Computed values

Crystal	Symmetry	Method	Result
C12H16Cl2N4Ni	P21/c	r2SCAN+rVV10	electron effective mass at 9° from the c axis 13 m₀; effective electron mass in the b direction 29 m₀; m_e* at 9° from the (100) plane normal 41 m₀
C13H13N5S	P-1	r2SCAN+rVV10	electron effective mass m_e* at 13° to [1−10] 12 m₀; electron effective mass m_e* at 19° to [111] 38 m₀
Lu2GeO5	P21/c	DFT-r2SCAN	electron effective mass m_e* at 10° to [101] 0.42 m₀; effective electron mass in the b direction 0.44 m₀; electron effective mass m_e* at 8° to [10−1] 0.45 m₀
Sr3AlSb3	Pnma	r2SCAN+rVV10	effective electron mass in the b direction 0.15 m₀; effective electron mass in the a direction 0.82 m₀; electron effective mass along c 2.0 m₀